Simulation summary

At the GGA-PBEsol level, In<sub>2</sub>Ti<sub>2</sub>N in R-3m, no. 166 shows a minimum optical phonon frequency ω<sub>min</sub> at the Γ point (imaginary modes negative) of 54.96 cm⁻¹.